{"formula": "Rb2KTiCl6", "sg": "Immm", "xc": "r2SCAN+U+rVV10", "total spin moment per formula unit [μB]": 1.0}
{"formula": "ScAgZnAsP", "sg": "P3m1", "xc": "DFT (PBE)", "net magnetic moment per formula unit [μB]": 0.00}
{"formula": "BaSrMnWO6", "sg": "F-43m", "xc": "DFT (PBEsol)", "remark": "other calculations of this phase find no net moment", "total magnetic moment per formula unit [μB]": 4.76}
{"formula": "Ca2ZnMn3Sn2O12", "sg": "P42/n", "xc": "r2SCAN+U", "magnetic moment [μB per formula unit]": 11.0}
{"formula": "rubidium ferrite", "sg": "R-3c", "xc": "r2SCAN+U", "magnetic moment [μB/formula unit]": 0.00}
{"formula": "FePtNi", "sg": "P3m1", "xc": "DFT (PBEsol)", "remark": "another spin order may be lower", "net moment per formula unit [μB]": 3.73}
{"formula": "Ti2ZnBi", "sg": "P4/mmm", "xc": "DFT (r2SCAN)", "magnetic moment per formula unit [μB]": 0.00}
{"formula": "U2CoNiSn2", "sg": "P-4m2", "xc": "DFT (PBE)", "net moment [μB/formula unit]": 0.00}
{"formula": "CrCl3·6H2O", "sg": "R-3c", "xc": "r2SCAN+U+rVV10", "total spin moment [μB per formula unit]": 3.00}
{"formula": "CuCo2Ni", "sg": "Pmm2", "xc": "DFT (r2SCAN)", "remark": "another spin order may be lower", "magnetic moment [μB/formula unit]": 4.32}
{"formula": "Hf2Ta5Pd", "sg": "P4/mmm", "xc": "DFT (r2SCAN)", "magnetic moment per formula unit [μB]": 0.00}
{"formula": "GaAlBi2", "sg": "P-4m2", "xc": "DFT (r2SCAN)", "magnetic moment per formula unit [μB]": 0.00}
{"formula": "MoTeSe", "sg": "P-6m2", "xc": "r2SCAN+rVV10", "net magnetic moment per formula unit [μB]": 0.00}
{"formula": "bismuth sulfide bromide", "sg": "Pnma", "xc": "HSE06+D3", "magnetic moment [μB/formula unit]": 0.00}
{"formula": "SiS3", "sg": "Pmma", "xc": "r2SCAN+rVV10", "net moment [μB/formula unit]": 0.00}
{"formula": "Fe2IrPt", "sg": "I4/mmm", "xc": "DFT (r2SCAN)", "magnetic moment [μB per formula unit]": 0.00}
{"formula": "V2O5·H2O", "sg": "P1", "xc": "r2SCAN+D4", "net magnetic moment per formula unit [μB]": 0.00}
{"formula": "Ti2Ni4P3", "sg": "Pnma", "xc": "r2SCAN+rVV10", "magnetic moment per formula unit [μB]": 0.00}
{"formula": "Hg2MnPN4", "sg": "Fmm2", "xc": "r2SCAN-L", "magnetic moment per formula unit [μB]": 0.00}
{"formula": "Zn2CrS4", "sg": "P1", "xc": "BEEF-vdW", "remark": "not the ground state", "net moment [μB per formula unit]": 1.00}
{"formula": "Y2Ti5GaGe2", "sg": "I4/mmm", "xc": "DFT (PBE)", "total magnetic moment [μB per formula unit]": 0.87}
{"formula": "BiMg2AlO6", "sg": "C2/m", "xc": "DFT (r2SCAN)", "net magnetic moment per formula unit [μB]": 0.00}
{"formula": "Hf6FeSb2", "sg": "P-62m", "xc": "DFT (r2SCAN)", "total magnetic moment [μB/formula unit]": 1.45}
{"formula": "Zr5O3", "sg": "Pmc21", "xc": "DFT (r2SCAN)", "total magnetic moment per formula unit [μB]": 0.00}
{"formula": "anatase hafnium dioxide", "sg": "I41/amd", "xc": "PBE0", "magnetic moment per formula unit [μB]": 0.00}
{"formula": "Ba2BeBiN", "sg": "P42/m", "xc": "r2SCAN+rVV10", "net magnetic moment [μB per formula unit]": 0.00}
{"formula": "Ca2AlTaO6", "sg": "P21/c", "xc": "DFT (r2SCAN)", "magnetic moment [μB per formula unit]": 0.00}
{"formula": "TeS", "sg": "P3221", "xc": "HSE06+D3", "total spin moment per formula unit [μB]": 0.00}
{"formula": "FeScAlCrTe6", "sg": "P-31c", "xc": "r2SCAN+rVV10", "total magnetic moment [μB/formula unit]": 0.00}
{"formula": "LiYbAs", "sg": "P-62m", "xc": "r2SCAN+rVV10", "net magnetic moment per formula unit [μB]": 0.00}
{"formula": "K2LiCrF6", "sg": "P4/mmm", "xc": "hybrid DFT (HSE06)", "total spin moment [μB per formula unit]": 0.00}
{"formula": "RbPt2IrSe6", "sg": "P-31m", "xc": "r2SCAN+rVV10", "net magnetic moment [μB/formula unit]": 0.00}